{"formula": "Ag2MnAlSe4", "sg": "I-4, #82", "case": "at 300 K", "xc": "r2SCAN+rVV10", "remark": "metallic, and in good metals electrons carry most of the heat; the lattice part leaves out scattering by electrons, so may be too high", "lattice thermal conductivity κL [W/(m·K)]": 0.97, "lattice thermal conductivity κl in the absence of isotopic disorder [W/(m·K)]": 0.97, "polycrystalline lattice thermal conductivity (100 nm grain size) [W/(m·K)]": 0.72, "lattice thermal diffusivity αL [mm²/s]": 0.61, "CV [MJ/(m³ K)]": 1.59, "anharmonic phonon linewidth as a percentage of phonon frequency (weighted by heat capacity)": 4.4}
{"formula": "Ba2Gd(CO3)2F3", "sg": "Pbcn, #60", "case": "at 600 K", "xc": "r²SCAN", "lattice thermal conductivity κL [W/(m·K)]": 0.94, "lattice thermal conductivity κl in the absence of isotopic disorder [W/(m·K)]": 0.95, "polycrystalline lattice thermal conductivity (100 nm grain size) [W/(m·K)]": 0.88, "lattice thermal diffusivity αL [mm²/s]": 0.37, "CV [MJ/(m³ K)]": 2.57, "anharmonic phonon linewidth as a percentage of phonon frequency (weighted by heat capacity)": 7.2}
{"formula": "Ag2CdO4", "sg": "I41/a", "case": "at 300 K", "xc": "r²SCAN", "lattice thermal conductivity κL [W/(m·K)]": 6.5, "lattice thermal conductivity κl in the absence of isotopic disorder [W/(m·K)]": 6.6, "polycrystalline lattice thermal conductivity (100 nm grain size) [W/(m·K)]": 4.5, "lattice thermal diffusivity αL [mm²/s]": 2.4, "CV [MJ/(m³ K)]": 2.68, "anharmonic phonon linewidth as a percentage of phonon frequency (weighted by heat capacity)": 1.6}
{"formula": "HfZrGe2O8", "sg": "I-4m2, #119", "case": "at 600 K", "xc": "r²SCAN", "κ_lat (a axis) [W/(m·K)]": 5.6, "b-axis lattice thermal conductivity [W/(m·K)]": 5.6, "c-axis phonon thermal conductivity kph [W/(m·K)]": 6.2}